Calculated properties

Q: What does HSE06+D3 give for Cs₂LiGaAs₂ (P-4m2)?
A: The unit cell volume is 156.2 Å³, the number of atoms in the cell is 6 and the volume per atom is 26.04 Å³.

Q: What does r2SCAN+rVV10 give for C₁₄H₁₁IN₂S (P-1)?
A: The cell volume V is 640.3 Å³ and the number of atoms in the cell is 58.

Task: estimate the DFT-r2SCAN result for NbNi₅ (P-1).
Answer: unit cell volume (6 atoms) 69.08 Å³

Task: estimate the r2SCAN+D3(BJ) result for Bi₄S₂TeSeCl₄ (Cm).
Answer: volume of the conventional unit cell (24 atoms) 714.0 Å³

Q: What does r2SCANh give for MnGe2Se4 (Pnma)?
A: The unit-cell volume is 722.7 Å³ and the number of formula units Z is 4.

Q: What does DFT-r2SCAN give for Ta₉Nb₇C₁₂N₆ (P-31m)?
A: The conventional cell volume is 389.3 Å³ and the number of formula units Z is 1.

Task: estimate the BEEF-vdW result for Ga₃AsTe₃ (R3m) (remark: doubtful: it relaxed to a cell whose proportions differ from the given one's by over 8%).
Answer: cell volume (hexagonal axes, 21 atoms) 702.1 Å³

Task: estimate the DFT-r2SCAN result for Mg₂Au₂Ga₃ (C2/m).
Answer: cell volume (Z = 2) 255.2 Å³ and volume per atom 18.23 Å³